## palladium vanadium selenide (PdVSe₄) (space group Cm, no. 8)
r2SCAN+rVV10 results
C44: 34.7 GPa
C55: 8.2 GPa
C66: 9.6 GPa
C15: 1.8 GPa
C25: -3.6 GPa
C35: -14.5 GPa

## intermetallic Ca₆RuGa₂ (space group P-62m, no. 189)
r²SCAN results
C11: 55.5 GPa
C12: 21.8 GPa
C13: 28.0 GPa
C33: 52.9 GPa
C44: 26.8 GPa

## intermetallic Y₃Pt₄In₂ (space group C2/m, no. 12)
r²SCAN results
C46: 7.3 GPa

## Ba2Cu2GaF12 (space group P-1)
r²SCAN results
C11: 98.4 GPa
C12: 53.4 GPa
C13: 47.8 GPa
C22: 116 GPa
C23: 49.7 GPa
C33: 85.7 GPa

## lanthanum gold telluride (La₄AuTe₃) (space group Cmmm, no. 65)
r2SCAN+rVV10 results
C11: 92.2 GPa
C12: 23.4 GPa
C13: 64.1 GPa
C22: 130 GPa
C23: 20.8 GPa
C33: 91.8 GPa

## barium copper tin selenide (BaCu₂SnSe₄) (space group Ama2, no. 40)
r2SCAN+rVV10 and r2SCAN results
C11: 85.6 GPa
C12: 28.3 GPa
C13: 35.7 GPa
C22: 63.0 GPa
C23: 20.7 GPa
C33: 86.4 GPa

## La4C2N5 (space group C2/m)
r²SCAN results
C11: 253 GPa
C12: 95.7 GPa
C13: 81.6 GPa
C22: 226 GPa
C23: 93.6 GPa
C33: 265 GPa

## iron cobalt boride (FeCoB₂) (space group P2₁/m, no. 11)
r²SCAN results
C11: 450 GPa
C12: 186 GPa
C13: 167 GPa
C22: 494 GPa
C23: 205 GPa
C33: 397 GPa

## C₁₅H₁₄BrNO₄ (space group P1, no. 1)
r2SCAN+rVV10 results
C11: 18.5 GPa
C12: 11.3 GPa
C13: 9.2 GPa
C22: 26.3 GPa
C23: 9.8 GPa
C33: 19.2 GPa

## SnTa2O6 (space group C2/c)
r²SCAN results
C11: 220 GPa
C12: 86.4 GPa
C13: 65.7 GPa
C22: 219 GPa
C23: 97.1 GPa
C33: 223 GPa

## intermetallic ScMg₄Ag (space group P4/mmm, no. 123)
r²SCAN results
C11: 73.2 GPa
C12: 38.8 GPa
C13: 42.8 GPa
C33: 55.4 GPa
C44: 52.5 GPa
C66: 38.8 GPa

## C₁₃H₈AgF₃N₄O₃S₂ (space group P-1, no. 2)
r2SCAN+rVV10 results
C45: -9.6 GPa
C46: -4.1 GPa
C56: 14.3 GPa